PBEsol+DMFT at 600 K with a fixed double counting gives NiPdSi2 (Pmc2_1) a magnetic-ion PDOS normalized to the total DOS at the poorer DMFT gap edge (0 when the gap is absent or determined by a wide band) of 0.00 % and an electronic heat capacity coefficient by DMFT of 2.32 mJ/(mol K²).
PBEsol+DMFT at 600 K with a fixed double counting gives NiPtSn2 (P-3m1) a magnetic-ion PDOS normalized to the total DOS at the poorer DMFT gap edge (0 when the gap is absent or determined by a wide band) of 0.00 % and an electronic heat capacity coefficient by DMFT of 4.56 mJ/(mol K²).
PBEsol+DMFT at 600 K with a fixed double counting predicts that V4Ni5 (I4/mmm) has a magnetic-ion PDOS normalized to the total DOS at the poorer DMFT gap edge (0 when the gap is absent or determined by a wide band) of 0.00 % and an electronic heat capacity coefficient by DMFT of 32.4 mJ/(mol K²).
PBEsol+DMFT at 600 K with a fixed double counting gives VSn2 (Fddd) a magnetic-ion PDOS normalized to the total DOS at the poorer DMFT gap edge (0 when the gap is absent or determined by a wide band) of 0.00 % and an electronic heat capacity coefficient by DMFT of 9.21 mJ/(mol K²).
PBEsol+DMFT at 600 K with a fixed double counting gives Co6Si2B (P-62m) a magnetic-ion PDOS normalized to the total DOS at the poorer DMFT gap edge (0 when the gap is absent or determined by a wide band) of 0.00 % and an electronic heat capacity coefficient by DMFT of 67.41 mJ/(mol K²).
r2SCAN+DMFT at 600 K with a fixed double counting gives nickel disulfide (NiS2) (Pnnm) (double counting: fixed, bands: r2scan, kelvin: 600) a magnetic-ion PDOS normalized to the total DOS at the poorer DMFT gap edge (0 when the gap is absent or determined by a wide band) of 0.00 % and an electronic heat capacity coefficient by DMFT of 11.1 mJ/(mol K²).
r2SCAN+DMFT at 600 K with a fixed double counting predicts that TiIrZn (P-3m1) has a magnetic-ion PDOS normalized to the total DOS at the poorer DMFT gap edge (0 when the gap is absent or determined by a wide band) of 0.00 % and an electronic heat capacity coefficient by DMFT of 1.5 mJ/(mol K²).
PBEsol+DMFT at 600 K with a fixed double counting predicts that Cr2B3 (Cmcm) has a magnetic-ion PDOS normalized to the total DOS at the poorer DMFT gap edge (0 when the gap is absent or determined by a wide band) of 0.00 % and an electronic heat capacity coefficient by DMFT of 14.90 mJ/(mol K²).